DFT results

Ag13Ga2 (P-1, triclinic) by r2SCAN => energy above hull 11 meV/atom, cohesive energy 2.86 eV/atom, states at Fermi level 0.26 per eV per atom, unenhanced Sommerfeld coefficient 9.3 mJ/(mol K²), density 9.99 g/cm³
Ga2SbBi (P-4m2) by PET-OMAD-S (machine-learned potential) => lowest optical phonon at the zone centre (negative if imaginary) 39.50 cm⁻¹, mean linear thermal expansion coefficient at 300 K 5.628 10⁻⁶/K, thermal expansion coefficient across the c axis at 300 K 5.295 10⁻⁶/K, thermal expansion coefficient along the c axis at 300 K 6.295 10⁻⁶/K, mean Grüneisen parameter at 300 K 0.547, heat capacity at constant pressure at 300 K 96.44 J/(mol K)
Ca3Pd (Cmcm, orthorhombic) by r2SCAN => energy above hull 7 meV/atom, cohesive energy 3.00 eV/atom, states at Fermi level 0.54 per eV per atom, unenhanced Sommerfeld coefficient 5.08 mJ/(mol K²), density 2.97 g/cm³
Cu2NiSiS4 (I-42m) by PBEsol+DMFT (remark: not the ground state) => electronic heat capacity coefficient γ 28.888 mJ/(mol K²)
Ca2Ga (P-62m) by r2SCAN => energy above hull 47 meV/atom, cohesive energy 2.69 eV/atom, states at Fermi level 0.75 per eV per atom, unenhanced Sommerfeld coefficient 5.28 mJ/(mol K²), density 2.78 g/cm³
CuMg2 (Fddd, orthorhombic) by r2SCAN => energy above hull 0.0 meV/atom, cohesive energy 2.53 eV/atom, states at Fermi level 0.28 per eV per atom, unenhanced Sommerfeld coefficient 1.98 mJ/(mol K²), density 3.50 g/cm³
Al9Pt3Y2 (C2/c, monoclinic) by r2SCAN => energy above hull 41 meV/atom, cohesive energy 5.02 eV/atom, states at Fermi level 0.25 per eV per atom, unenhanced Sommerfeld coefficient 8.3 mJ/(mol K²), density 7.09 g/cm³, formation energy with spin-orbit coupling -0.901 eV/atom
BaF8Sc2 (C2/m, monoclinic) by r2SCAN => vibrational entropy (50 K) 14 J/(mol K), vibrational entropy (100 K) 59 J/(mol K), vibrational entropy (200 K) 164 J/(mol K), vibrational entropy (298 K) 251 J/(mol K), vibrational entropy (600 K) 426 J/(mol K), vibrational entropy (1000 K) 562 J/(mol K)
BaSr2Zn4 (Immm, orthorhombic) by r2SCAN => energy above hull 24 meV/atom, cohesive energy 1.84 eV/atom, states at Fermi level 0.83 per eV per atom, unenhanced Sommerfeld coefficient 13.65 mJ/(mol K²), density 4.52 g/cm³
Cu2Sr3Zn4 (C2/m, monoclinic) by r2SCAN => energy above hull 44 meV/atom, cohesive energy 2.27 eV/atom, states at Fermi level 0.66 per eV per atom, unenhanced Sommerfeld coefficient 13.95 mJ/(mol K²), density 5.07 g/cm³
BaPt2Sn2 (C2/m, monoclinic) by r2SCAN => energy above hull 50 meV/atom, cohesive energy 4.80 eV/atom, states at Fermi level 0.35 per eV per atom, unenhanced Sommerfeld coefficient 4.10 mJ/(mol K²), density 9.93 g/cm³, formation energy with spin-orbit coupling -0.788 eV/atom
Pt2Al with 6 of 16 Pt atoms replaced by Pd by r2SCAN => volume change on forming from the elements -5.97 %, heat of formation -0.8870 eV/atom, energy above competing phases -0.0064 eV/atom
Cu2Ni3Zn4 (C2/m, monoclinic) by r2SCAN => energy above hull 54 meV/atom, cohesive energy 3.22 eV/atom, states at Fermi level 0.40 per eV per atom, unenhanced Sommerfeld coefficient 8.55 mJ/(mol K²), density 8.84 g/cm³
WSi2O7 (C2) by PET-MAD, harmonic, on a structure that the potential relaxed and DFT didn't => ratio of the lowest phonon gap's upper edge to its lower (1 if there is no gap) by a learned potential 1, zero-point energy by a learned potential 88.6 meV per atom, vibrational entropy at 298 K by a learned potential 168 J/(mol K)
Ge3La (P6_3/mmc, hexagonal) by r2SCAN => energy above hull 88 meV/atom, cohesive energy 4.38 eV/atom, states at Fermi level 0.40 per eV per atom, unenhanced Sommerfeld coefficient 3.76 mJ/(mol K²), density 6.73 g/cm³
BaCaNi2Si2 (P4mm, tetragonal) by r²SCAN+rVV10 => energy above hull 60 meV/atom, cohesive energy 4.50 eV/atom, states at Fermi level 0.59 per eV per atom, unenhanced Sommerfeld coefficient 8.34 mJ/(mol K²), density 4.28 g/cm³
F2O6P2Zr (P-3m1, trigonal) by r²SCAN+rVV10 => vibrational entropy (50 K) 21 J/(mol K), vibrational entropy (100 K) 62 J/(mol K), vibrational entropy (200 K) 140 J/(mol K), vibrational entropy (298 K) 205 J/(mol K), vibrational entropy (600 K) 352 J/(mol K), vibrational entropy (1000 K) 480 J/(mol K)
CoCs2O12Pu3 (R-3m, rhombohedral) by r2SCAN => energy above hull 81 meV/atom, cohesive energy 5.09 eV/atom, states at Fermi level 0.06 per eV per atom, unenhanced Sommerfeld coefficient 2.5 mJ/(mol K²), density 6.80 g/cm³, formation energy with spin-orbit coupling -2.424 eV/atom
NiPt3 (P4/nmm, tetragonal) by PBEsol+DMFT => electronic heat capacity coefficient γ 22.264 mJ/(mol K²)
CoSbSc (F-43m, cubic) by r2SCAN => energy above hull 129 meV/atom, cohesive energy 4.38 eV/atom, states at Fermi level 1.05 per eV per atom, unenhanced Sommerfeld coefficient 7.47 mJ/(mol K²), density 6.60 g/cm³, formation energy with spin-orbit coupling -0.616 eV/atom
IrRuZr6 (I4/mmm, tetragonal) by r2SCAN => energy above hull 73 meV/atom, cohesive energy 6.34 eV/atom, states at Fermi level 0.79 per eV per atom, unenhanced Sommerfeld coefficient 14.88 mJ/(mol K²), density 8.64 g/cm³, formation energy with spin-orbit coupling -0.392 eV/atom
CoPdSi2Y (I-4m2, tetragonal) by r2SCAN => energy above hull 25 meV/atom, cohesive energy 5.30 eV/atom, states at Fermi level 0.42 per eV per atom, unenhanced Sommerfeld coefficient 4.95 mJ/(mol K²), density 6.45 g/cm³
HfTaAl6 (P4/mmm) by r2SCAN => energy above hull 8 meV/atom, cohesive energy 4.88 eV/atom, states at Fermi level 0.20 per eV per atom, unenhanced Sommerfeld coefficient 3.76 mJ/(mol K²), density 6.64 g/cm³, formation energy with spin-orbit coupling -0.395 eV/atom
amorphous Ge42S35Se23 by r²SCAN+rVV10 (remark: a learned potential made the glass) => vibrational entropy at 300 K 4.23 k_B per atom, zero-point energy 34.1 meV/atom